First-principles data

According to r2SCAN+rVV10 shifted to the HSE06 gap, LiPtH2F8 (space group P-1, no. 2) has a zero-frequency electronic refractive index of 1.79, an ε_inf of 3.20, a static electronic birefringence of 0.315, a birefringence Δn at 589 nm of 1.601 and an optical absorption edge at 1 μm⁻¹ (direct transitions only) of 1.88 eV.
At the r2SCAN with HSE06 band edges level, a N vacancy in Ge2ON2 (space group Cmc21, no. 36) (in equilibrium with the phases into which the crystal would decompose) (remark: further charges may be stable) shows an E_f(q = +3, E_F = E_VBM) of -0.64 eV, an E_f(q = +2, E_F = E_VBM) of 0.30 eV, an E_f(q = +1, E_F = E_VBM) of 0.21 eV, an E_f(q = 0, E_F = E_VBM) of 2.77 eV, an E_f(q = -1, E_F = E_VBM) of 5.57 eV and an E_f(q = -2, E_F = E_VBM) of 10.10 eV.
According to PBEsol+DMFT at 600 K with a fixed double counting, Zr2V2C3 (space group C2/m, no. 12) (double counting: fixed, bands: pbesol, kelvin: 600) has a spectral weight on magnetic ions normalised to the total at the poorer edge of the DMFT energy gap, assigned 0 if there is no gap or a broad band sets it of 0.00 %.
According to r2SCAN+SOC, Ti2TaNb (space group F-43m, no. 216) has a magnetic polarization J (spin only) of 0.31 T.